Simulation summary

Crystal	System	Functional	Remark	Seebeck coefficient at 900 K (doping 1e+18 per cm³) [μV/K]	Seebeck coefficient at 900 K (doping 1e+19 per cm³) [μV/K]	Seebeck coefficient at 900 K (doping 1e+20 per cm³) [μV/K]	Seebeck coefficient at 900 K (doping 1e+21 per cm³) [μV/K]
arsenopyrite-type RuSbTe	p-type transport	r2SCAN+SOC	The undoped crystal's own electrons and holes change the coefficient by 10 μV/K or more up to 10¹⁸ per cm³ at 600 K and up to 10¹⁹ at 900 K, and the second set's often at heavier doping and lower temperature too. Those values hang on the gap, and on giving electrons and holes the same relaxation time. r2SCAN usually makes a gap too narrow. HSE06 gives these bands a gap of 1.05 eV	133	352	322	158